compound  space group  system  theory  remark  result
Zn2(TeO3)Br2  Pccn  -  r2SCAN+rVV10 shifted to the HSE06 gap  -  refractive index at 589 nm for light polarized along a 2.00; refractive index for 589 nm light polarised parallel to the b-axis 2.03; index of refraction along c at a wavelength of 589 nm 1.99
zinc monoxide (ZnO)  -  Na–Na defect pair (Na_Zn–Na_Zn)  HSE06  -  defect magnetic moment μ in the q = -1 state 1 μ_B; defect magnetic moment μ in the q = -2 state 0 μ_B
orthorhombic Br4Cs3Rb  #65  uniaxial ε_[001] = +3%, ε⊥ = 0  DD-RSH-CAM  -  calculated smallest direct gap 7.547 eV
orthorhombic Al4AuNiY2  #38  -  r2SCAN  -  aluminum 3p occupation number per atom 2.3; Al 3p-band center vs. EF (occupied states) -3.11 eV
tetragonal AgAu2In  #123  -  PET-OMAD-S (machine-learned potential)  doubtful: it relaxed to a cell whose proportions differ from the given one's by over 8%  lowest zone-centre optic mode frequency (negative when imaginary) 50.35 1/cm
LaYV2O8  I-4  -  optB86b-vdW  -  formation energy from the elements -3.24 eV per atom
triclinic Cu2NiZn9  #2  -  r2SCAN  -  volume 12.9 Å³ per atom
CePuO5  C2/c  -  r2SCAN+U  -  volume 16.0 Å³ per atom